DFT results

antifluorite Na2Se (Fm-3m) by r²SCAN+rVV10, under hydrostatic pressure -> bulk modulus B under hydrostatic conditions 27 GPa
LiAl3P2S2 (Pmc21) by r²SCAN, under hydrostatic pressure -> bulk modulus B under hydrostatic conditions 63 GPa